DFT results

V$_2$Pd$_3$Pt$_3$ (Fmmm, No. 69) by PBEsol+DMFT => γ 93.60 mJ/(mol K²)
Ca$_4$TlPb$_3$ (Im$\bar{3}$m, No. 229) by r2SCAN, harmonic => r2SCAN ratio of the top to the bottom of the first phonon gap (1 if gapless) 1.28, vibrational zero-point energy at the r²SCAN level 17.7 meV atom⁻¹, entropy of lattice vibrations at 298 K at the r2SCAN level 392.8 J/(mol K)
half-Heusler YPdBi (F-43m) by DFT (r2SCAN) => entropy of lattice vibrations at 50 K 17.1 J/(mol K), entropy of lattice vibrations at 100 K 49.8 J/(mol K), entropy of lattice vibrations at 200 K 95.1 J/(mol K), entropy of lattice vibrations at 298 K 123.9 J/(mol K), entropy of lattice vibrations at 600 K 175.2 J/(mol K), entropy of lattice vibrations at 1000 K 213.3 J/(mol K)
rhombohedral boron monosulfide (BS) by r2SCAN+rVV10 => Cv (T = 50 K) 1.6 J/(mol K), Cv (T = 100 K) 8.0 J/(mol K), Cv (T = 200 K) 21.8 J/(mol K), Cv (T = 298 K) 31.4 J/(mol K), Cv (T = 600 K) 43.4 J/(mol K), Cv (T = 1000 K) 47.4 J/(mol K)
TiNiCu (I4mm, No. 107) by PBEsol+DMFT at 600 K with a fixed double counting => proportion of states on the magnetic ions at the poorer edge of the DMFT band gap, defined as 0 if the gap is absent or set by a broad band 0.00 %, electronic heat capacity coefficient by DMFT 3.87 mJ/(mol K²)
Ca$_3$PtIn$_5$ (P$\bar{6}$2m, No. 189) by DFT (r2SCAN) => hull distance 44 meV atom⁻¹, atomisation energy per atom 3.32 eV per atom, DOS at the Fermi level 0.37 per eV per atom, band-structure Sommerfeld coefficient γ$_{band}$ 7.74 mJ/(mol K²), mass per unit volume 6.52 g/cm3, formation energy per atom including spin-orbit coupling -0.664 eV per atom
CaAg$_2$As$_2$ (I4/mmm, No. 139) by DFT (r2SCAN) => hull distance 90 meV atom⁻¹, atomisation energy per atom 3.16 eV per atom, DOS at the Fermi level 0.39 per eV per atom, band-structure Sommerfeld coefficient γ$_{band}$ 4.60 mJ/(mol K²), mass per unit volume 6.37 g/cm3
CuHfZrS$_4$ (Imma, No. 74) by DFT (r2SCAN) => hull distance 15 meV atom⁻¹, atomisation energy per atom 5.50 eV per atom, DOS at the Fermi level 0.38 per eV per atom, band-structure Sommerfeld coefficient γ$_{band}$ 6.23 mJ/(mol K²), mass per unit volume 5.51 g/cm3, formation energy per atom including spin-orbit coupling -1.529 eV per atom